First-principles data

We ran r2SCAN+rVV10 on C11H14N2OS [P-1, no. 2] and found that its bulk-to-shear modulus ratio is 2.08, its compressional wave velocity is 3.67 km s⁻¹, its transverse wave speed cT is 1.99 km s⁻¹, its average sound velocity is 2.22 km s⁻¹, its Debye temperature TD is 317 K and its minimum lattice thermal conductivity is 0.98 W/mK. We ran r2SCAN on Y2RhGa2 [C2/m] (remark: metallic, and in good metals electrons carry most of the heat) and found that its bulk-to-shear modulus ratio is 2.09, its compressional wave velocity is 4.67 km s⁻¹, its transverse wave speed cT is 2.53 km s⁻¹, its average sound velocity is 2.82 km s⁻¹, its Debye temperature TD is 304 K and its minimum lattice thermal conductivity is 0.71 W/mK.